Measured properties

YBa2Cu3O6.35 (Cu2+ in CuO2 layers, for Cu) by measurement -> ordered moment 0.4 μB
UPd2Al3 (approximate, for U, in the basal plane) by measurement -> ordered moment 1 μB
Mn3ZnN (Mn_I site (two-thirds of Mn), low-temperature phase below 140 K, for Mn) by measurement -> ordered moment 0.61 μB
Mn2Sb (P4/nmm, Cu2Sb type, M(II) site, for Mn) by measurement -> ordered moment 3.87 μB
Er0.85Th0.15 (P63/mmc, hcp, c-axis ferromagnet, normal component disordered, for Er, along c) by measurement -> ordered moment 7.8 μB
Fe0.03Pd0.97 (disordered fcc, for Fe) by measurement -> ordered moment 3 μB
Na0.5CoO2 (Pmmn, Co1 site (larger moment), low temperature, for Co) by measurement -> ordered moment 0.34 μB
Ni3Mn (ordered alloy, for Mn) by measurement -> ordered moment 3.2 μB
La2CuO4 (Cmce, orthorhombic, approximate maximum over oxygen content, slightly oxygen-deficient, for Cu) by measurement -> ordered moment 0.5 μB
Fe0.5Co0.5 (for Fe) by measurement -> ordered moment 2.9 μB
UO2 (for U) by measurement -> ordered moment 1.8 μB
PrMnSi2 (Cmcm, TbFeSi2 type, for Pr) by measurement -> ordered moment 2.04 μB
Ni2MnGa (Fm-3m, L2_1, extrapolated to 0 K by fit, for Ni) by measurement -> ordered moment 0.24 μB
YBa2Cu3O6.4 (in-plane Cu site, for Cu) by measurement -> ordered moment 0.16 μB
Fe3O4 (powder, B (octahedral) site, room temperature uncertain, for Fe, 298 K) by measurement -> ordered moment 3.7 μB